Calculated properties

With r2SCAN with spin–orbit coupling, we obtain for negative charge carriers (e⁻) in Ti2Ni2AlSb (space group I-42d) (remark: The undoped crystal's own electrons and holes change the coefficient by 10 μV/K or more up to 10¹⁸ per cm³ at 600 K and up to 10¹⁹ at 900 K, and the second set's often at heavier doping and lower temperature too. Those values hang on the gap, and on giving electrons and holes the same relaxation time. HSE06 gives these bands a gap of 0.79 eV) a max. power factor/τ (T = 300 K) of 14 ×10¹⁰ W/(m K² s), a max. power factor/τ (T = 600 K) of 34 ×10¹⁰ W/(m K² s) and a max. power factor/τ (T = 900 K) of 56 ×10¹⁰ W/(m K² s).

Calculations on p-type carriers in MgZn2As2 (space group P-3m1) with r2SCAN with spin–orbit coupling (remark: The undoped crystal's own electrons and holes change the coefficient by 10 μV/K or more up to 10¹⁹ per cm³ at 600 K and up to 10²⁰ at 900 K, and the second set's often at heavier doping and lower temperature too. Those values, of which some even have their sign reversed, hang on the gap, and on giving electrons and holes the same relaxation time. r2SCAN usually makes a gap too narrow. HSE06 gives these bands a gap of 0.58 eV) yield a max. power factor/τ (T = 300 K) of 6.8 ×10¹⁰ W/(m K² s), a max. power factor/τ (T = 600 K) of 24 ×10¹⁰ W/(m K² s) and a max. power factor/τ (T = 900 K) of 46 ×10¹⁰ W/(m K² s).